Ta2NiPd9 [P4/mmm] | r²SCAN | hull distance 41 meV atom⁻¹ | cohesion energy 5.14 eV per atom | density of states at the Fermi level 0.32 per eV per atom | bare linear specific-heat coefficient γb 8.9 mJ/(mol K²) | ρ 12.8 g/cm3 | formation energy with SOC -0.348 eV per atom
Hf2NiZnN [P4/nmm] | r²SCAN | hull distance 93 meV atom⁻¹ | cohesion energy 5.67 eV per atom | density of states at the Fermi level 0.36 per eV per atom | bare linear specific-heat coefficient γb 4.20 mJ/(mol K²) | ρ 11.95 g/cm3 | formation energy with SOC -0.938 eV per atom
Mg2InGa5 [Pbam] | r²SCAN | hull distance 92 meV atom⁻¹ | cohesion energy 2.53 eV per atom | density of states at the Fermi level 0.32 per eV per atom | bare linear specific-heat coefficient γb 6.08 mJ/(mol K²) | ρ 5.61 g/cm3
tetragonal Ga2Pt2Sr [I4/mmm] | r²SCAN | hull distance 35 meV atom⁻¹ | cohesion energy 4.67 eV per atom | density of states at the Fermi level 0.47 per eV per atom | bare linear specific-heat coefficient γb 5.55 mJ/(mol K²) | ρ 10.21 g/cm3 | formation energy with SOC -0.875 eV per atom
orthorhombic CoIrNi2 [Pmm2] | r²SCAN | hull distance 40 meV atom⁻¹ | cohesion energy 5.27 eV per atom | density of states at the Fermi level 1.06 per eV per atom | bare linear specific-heat coefficient γb 10.00 mJ/(mol K²) | ρ 13 g/cm3 | formation energy with SOC 0.010 eV per atom
Mg3NiAl3Ge2 [P-62m] | r²SCAN | hull distance 67 meV atom⁻¹ | cohesion energy 3.44 eV per atom | density of states at the Fermi level 0.17 per eV per atom | bare linear specific-heat coefficient γb 3.60 mJ/(mol K²) | ρ 3.93 g/cm3
tetragonal Al16Co3La4 [P4/mmm] | r²SCAN | hull distance 98 meV atom⁻¹ | cohesion energy 4.19 eV per atom | density of states at the Fermi level 0.22 per eV per atom | bare linear specific-heat coefficient γb 12.0 mJ/(mol K²) | ρ 4.44 g/cm3
TiVC2 [R-3m] | r²SCAN | hull distance 25 meV atom⁻¹ | cohesion energy 6.91 eV per atom | density of states at the Fermi level 0.40 per eV per atom | bare linear specific-heat coefficient γb 3.72 mJ/(mol K²) | ρ 5.39 g/cm3
monoclinic Au2PdZn6 [C2/m] | r²SCAN | hull distance 8 meV atom⁻¹ | cohesion energy 2.47 eV per atom | density of states at the Fermi level 0.19 per eV per atom | bare linear specific-heat coefficient γb 4.14 mJ/(mol K²) | ρ 11.2 g/cm3 | formation energy with SOC -0.283 eV per atom
orthorhombic Au2Os2Th5 [Cmce] | r²SCAN | hull distance 41 meV atom⁻¹ | cohesion energy 6.39 eV per atom | density of states at the Fermi level 0.81 per eV per atom | bare linear specific-heat coefficient γb 17.19 mJ/(mol K²) | ρ 13.59 g/cm3 | formation energy with SOC -0.539 eV per atom
hexagonal In2La3Mg3Tl [P-62m] | r²SCAN | hull distance 1 meV atom⁻¹ | cohesion energy 3.17 eV per atom | density of states at the Fermi level 0.13 per eV per atom | bare linear specific-heat coefficient γb 2.79 mJ/(mol K²) | ρ 5.94 g/cm3 | formation energy with SOC -0.538 eV per atom
V2RuRh9 [P4/mmm] | r²SCAN | hull distance 39 meV atom⁻¹ | cohesion energy 5.63 eV per atom | density of states at the Fermi level 0.78 per eV per atom | bare linear specific-heat coefficient γb 22.2 mJ/(mol K²) | ρ 11.54 g/cm3